DFT results

r2SCAN+D3(BJ)+SOC gives a neutral molybdenum vacancy (14-fold site) in Mo₃Ta₂ in No. 139 (Mo-rich environment, 25 atoms per supercell) (remark: doubtful: it includes the strain energy of another functional's geometry) a formation energy of 4.44 eV.
r2SCAN+rVV10 predicts that F-43m GaP(110) on R-3m GeSb2Te4(0001) has a work of separation of 0.298 J/m², a shortest distance across of 3.38 Å and an interface dipole of 0.301 eV.
r2SCAN with HSE06 band edges predicts that antisite gallium on the aluminum sublattice in ordered Ga₀.₇₅Al₀.₂₅P in No. 215 (under the most favorable growth conditions for the defect) has a formation energy with Fermi level at valence band top (charge 0) of -0.02 eV.
HISS predicts that the (001) surface of Ni₄Co₄Fe in No. 139 (d_slab = 5.2 Å) (remark: doubtful: the run may have ended in a false, metastable or unconverged electronic or spin state) has a magnetic moment of 1.69 μB per atom.
r²SCAN gives Ga₃NiSr in No. 63 a resistivity times mean free path along worst axis of 22.4 ×10⁻¹⁶ Ω m².
r2SCAN+U gives NbMnO₃ in No. 2 a rms displacement at 298 K (O, a) of 0.078 Å, a rms displacement at 298 K (O, b) of 0.079 Å and a rms displacement at 298 K (O, c) of 0.084 Å.
r²SCAN gives SmBS3 in Pna21 a bulk modulus of 60 GPa.
r²SCAN gives Pt12Ga3Sn in P4/mmm a field gradient Vzz (Sn) of 3.11 ×10²¹ V/m² and a field gradient's asymmetry (Sn) of 0.00.